- Ga$_4$Ni (I4/mmm): DFT (PBE) cell volume V 175.1 Å³, number of formula units Z 2
- ZrMoCN (P4mm): optB88-vdW volume of the conventional unit cell (8 atoms) 92.79 Å³, volume per atom 11.60 Å³
- CaHfNi2C2 (P-4m2): DFT (PBE) conventional cell volume (Z = 1) 87.44 Å³, volume per atom 14.57 Å³
- Al$_2$Se$_3$ (Cc): r2SCAN meta-GGA cell volume V 507.4 Å³, number of atoms in the cell 20, volume per atom 25.37 Å³
- Hf$_5$CN$_4$ (R$\bar{3}$m): PET-OMAD-S (machine-learned potential) cell volume V (hexagonal axes) 346.4 Å³, number of atoms in the cell 30, volume per atom 11.55 Å³
- SnOS (P4/nmm): DFT (PBE) unit cell volume (Z = 2) 101.1 Å³, volume per atom 16.85 Å³
- Cs$_2$TeCl$_4$Br$_2$ (I4/mmm): r²SCAN+D3(BJ)-ATM cell volume (18 atoms) 602.1 Å³, volume per atom 33.45 Å³
- PdMnSb (I-4m2): DFT (PBEsol) (remark: not the ground state) unit cell volume 117.2 Å³, number of formula units Z 2
- In$_6$TiHfSc$_4$ (I4/mmm): PET-OMat-S (machine-learned potential) volume of the conventional unit cell 522.8 Å³, number of formula units Z 2, volume per atom 21.78 Å³
- BiFeBa$_2$O$_6$ (Fm$\bar{3}$m): DFT (PBEsol) (remark: not the ground state) conventional cell volume (Z = 4) 564.6 Å³
- Ti$_2$HfN (C222$_1$): r2SCAN meta-GGA cell volume (Z = 4) 239.4 Å³
- Si$_3$GeC$_4$ (Amm2): PET-OMat-S (machine-learned potential) cell volume V 182.2 Å³, number of formula units Z 2, volume per atom 11.38 Å³
- OsZn$_4$N$_4$ (P$\bar{4}$3m): PET-OMat-S (machine-learned potential) cell volume (Z = 1) 122.4 Å³
- Hf3Nb5Ru4 (I4/mmm): r²SCAN+D3(BJ)-ATM+SOC unit cell volume 411.3 Å³, number of atoms in the cell 24
- PbTi$_3$ (Cmcm): r²SCAN+SOC conventional cell volume 292.7 Å³, number of formula units Z 4
- Bi$_2$Y$_2$Ba$_2$S (I4/mmm): r²SCAN+rVV10 unit cell volume (14 atoms) 481.6 Å³